BaGd2S4 (space group Pnma) by r2SCAN+rVV10 -> hole mass (along a) 0.63 m_e, hole mass (along c) 1.8 m_e, hole mass (along b) 2.5 m_e
CeTlNaF6 (space group P-31c, No. 163) by r²SCAN -> hole mass (in the ab plane) 15 m_e, hole mass (along c) 3.2 m_e
NaHgGaF6 (space group P-31c) by r²SCAN -> hole mass (in the ab plane) 12 m_e
NpCeNa2Cl8 (space group P-1, No. 2) by r2SCAN+U -> hole mass (at 3° from [110]) 16 m_e
ReHgO4Cl (space group C2/m, No. 12) by r2SCAN+rVV10 -> hole mass (at 4° from c) 1.3 m_e, hole mass (at 4° from the normal to the bc plane) 11 m_e
monoclinic Cu3SbS3 by r²SCAN -> hole mass (along b) 0.49 m_e, hole mass (at 20° from a) 1.3 m_e, hole mass (at 20° from the normal to the ab plane) 2.0 m_e
AgCa2F6 (space group P-1, No. 2) by r²SCAN -> hole mass (at 11° from a) 3.1 m_e, hole mass (at 21° from [01−1]) 5.3 m_e, hole mass (at 16° from the normal to the ab plane) 8.6 m_e
Na3Sc2USe6 (space group C2/m) by r²SCAN -> hole mass (along a) 3.1 m_e, hole mass (along b) 3.1 m_e